DFT results

At the DFT (LDA) level, AlGaCO (No. 25) shows a unit-cell volume (4 atoms) of 45.92 Å³.

According to r2SCAN+rVV10, In2SbP (No. 122) has a unit-cell volume of 474.9 Å³ and a number of formula units Z of 4.

At the PET-MAD-S 1.6 (machine-learned potential) level, PbAg2Se2 (P-3m1) shows a unit-cell volume (Z = 1) of 123.9 Å³.

At the SevenNet-0 (machine-learned potential) level, PdAl (R-3m) shows a unit-cell volume (hexagonal axes, 6 atoms) of 91.72 Å³.

According to DFT (PBE), the manganese cobalt phosphide MnCoP (No. 189) has a unit-cell volume (Z = 3) of 101.8 Å³.

According to vdW-DF3-opt2, MgCd2Hg2Te5 (I-4m2) has a unit-cell volume of 701.3 Å³ and a number of formula units Z of 2.

According to DFT (r2SCAN), Lu4Se3O4 (No. 38) has a unit-cell volume (Z = 2) of 374.5 Å³.

According to hybrid DFT (HSE06), PdNi2AgSn2 intermetallic (No. 65) has a unit-cell volume (Z = 2) of 214.6 Å³ and a volume per atom of 17.88 Å³.

At the r2SCAN+rVV10 level, Sn2TeSe (No. 14) shows a unit-cell volume of 475.7 Å³ and a number of formula units Z of 4.

According to r2SCAN+rVV10, (NH4)2SnP4O13 (No. 2) has a unit-cell volume (56 atoms) of 589.7 Å³.

At the DFT (r2SCAN) level, the lanthanum magnesium zinc germanide La2Mg3Zn3Ge3 (No. 189) shows a unit-cell volume of 228.1 Å³ and a number of formula units Z of 1.

At the SCAN level, CaPt2GaSn (P4/nmm) shows a unit-cell volume of 199.5 Å³ and a number of atoms in the cell of 10.

According to HISS, the copper germanide Cu5Ge (No. 12) has a unit-cell volume (Z = 2) of 148.5 Å³ and a volume per atom of 12.37 Å³.

At the DFT (PBEsol) level, La2YSbP (No. 26) shows a unit-cell volume of 273.8 Å³ and a number of atoms in the cell of 10.

At the DFT (PBEsol) level, ordered Ba0.5Ca0.5Se0.5Te0.5 (No. 160) shows a unit-cell volume (hexagonal axes, 12 atoms) of 396.6 Å³.

At the DFT (r2SCAN) level, rubidium triborate (No. 19) shows a unit-cell volume of 460.1 Å³ and a number of formula units Z of 4.

According to BEEF-vdW, CaMgAg2Au3 (C2) has a unit-cell volume (14 atoms) of 292.1 Å³ and a volume per atom of 20.86 Å³.

At the r2SCAN+D4 level, Dy2ScAlTeSe5 (No. 8) shows a unit-cell volume of 473.2 Å³ and a number of formula units Z of 2.

At the DFT (LDA) level, beta-cobalt shows a unit-cell volume (4 atoms) of 40.24 Å³.

According to r2SCAN+rVV10, C16H20Mo6N6NiO22 (P-1) has a unit-cell volume of 722.8 Å³ and a number of atoms in the cell of 71.

According to MACE-MPA-0 (machine-learned potential), TaMo2N3 (R32) has a unit-cell volume (hexagonal axes, 18 atoms) of 184.9 Å³.

According to DFT (r2SCAN), the silver bismuth chloride AgBiCl4 (No. 13) has a unit-cell volume (12 atoms) of 331.1 Å³.

According to DFT (LDA), the scandium copper indium oxide ScCu2InO4 (No. 164) has a unit-cell volume of 102.5 Å³ and a number of formula units Z of 1.

At the rev-vdW-DF2 level, CrMnCl3Br3 (No. 146) shows a unit-cell volume (hexagonal axes) of 584.0 Å³ and a number of atoms in the cell of 24.

At the DFT (r2SCAN) level, ScCo2In intermetallic (No. 225) shows a unit-cell volume of 246.6 Å³, a number of formula units Z of 4 and a volume per atom of 15.41 Å³.

According to DFT (r2SCAN), Ti6WRu5 intermetallic (No. 71) has a unit-cell volume (24 atoms) of 350.9 Å³.

At the MACE-MPA-0+D3(BJ) (machine-learned potential) level, In3Al2P2Sb3 (No. 160) shows a unit-cell volume (hexagonal axes) of 837.4 Å³, a number of formula units Z of 3 and a volume per atom of 27.91 Å³.

At the CHGNet 0.3.0 (machine-learned potential) level, SiO2 (P6222) shows a unit-cell volume of 126.5 Å³ and a number of atoms in the cell of 9.

According to r2SCAN+rVV10, Na2YBiTe4 (P2/m) has a unit-cell volume of 254.2 Å³ and a number of atoms in the cell of 8.

At the DFT (PBEsol) level, the magnesium yttrium zirconium nitride MgY2ZrN4 (No. 121) shows a unit-cell volume (16 atoms) of 256.6 Å³ and a volume per atom of 16.04 Å³.

At the DFT (r2SCAN) level, GaB3NP3 (No. 6) shows a unit-cell volume of 95.77 Å³, a number of formula units Z of 1 and a volume per atom of 11.97 Å³.

According to PET-MAD-S 1.6 (machine-learned potential), the potassium iridium sulfide KIrS2 (No. 164) has a unit-cell volume (Z = 1) of 81.21 Å³.